Simulation summary

| crystal | space group | case | method | remark | result |
|---|---|---|---|---|---|
| Rb3Tl2I5 (rubidium thallium iodide) | C2/m | terbium incorporated on the thallium sublattice (TbTl) | r²SCAN+rVV10 with HSE06 band edges | further charges may be stable | emission width at 300 K (hole capture at charge +1) 0.37 eV |
| Mg3O6Te | R-3 | manganese incorporated on the magnesium sublattice (MnMg) | r²SCAN with HSE06 band edges | - | emission width at 300 K (hole capture at charge 0) 0.73 eV |
| Ga2O7Si2 | P21/c | gallium-on-silicon antisite (GaSi) | r²SCAN with HSE06 band edges | further charges may be stable | emission width at 300 K (electron capture at charge 0) 0.76 eV |
| BaO9RbScSi3 | P21/c | magnesium incorporated on the scandium sublattice (MgSc) | r²SCAN with HSE06 band edges | further charges may be stable | emission width at 300 K (electron capture at charge 0) 0.82 eV |
| GeI6K2O18 | R-3 | chlorine incorporated on the oxygen sublattice (ClO), 18f site at (0.05, 0.57, 0.36) | r²SCAN with HSE06 band edges | further charges may be stable | emission width at 300 K (hole capture at charge -1) 0.60 eV |
| Cl2H6MgN2 | C2/m | missing chlorine atom (VCl) | r²SCAN+rVV10 with HSE06 band edges | The perfect crystal gains by a distortion that a defect or a carrier set off in another calculation, so it is probably unstable at 0 K, and these numbers are for the undistorted form | emission width at 300 K (hole capture at charge 0) 0.68 eV |
| AcSF | P4/nmm | Ac vacancy | r²SCAN with HSE06 band edges | further charges may be stable | emission width at 300 K (electron capture at charge -2) 0.51 eV |
| Ba2ZnO3 | C2/c | Cr on Zn's site | r²SCAN with HSE06 band edges | - | emission width at 300 K (hole capture at charge +1) 0.73 eV |
| BaMo4O8(PO4)2 | I-42m | Fe on Mo's site | r²SCAN with HSE06 band edges | further charges may be stable | emission width at 300 K (electron capture at charge 0) 0.64 eV |
| Ba4MgN6Si2 | Fddd | potassium incorporated on the barium sublattice (KBa), 16g site at (0.12, 0.12, 0.47) | r²SCAN with HSE06 band edges | further charges may be stable | emission width at 300 K (electron capture at charge 0) 0.50 eV |
| Pr2(HPO3)3·H2O | P21/c | missing hydrogen atom (VH), site multiplicity 4, Wyckoff letter e, coordinates 0.14 0.75 0.33 | r²SCAN with HSE06 band edges | - | emission width at 300 K (hole capture at charge -1) 0.87 eV |
| r-BS | R-3m | F on S's site | r²SCAN+rVV10 with HSE06 band edges | - | emission width at 300 K (electron capture at charge +1) 0.29 eV |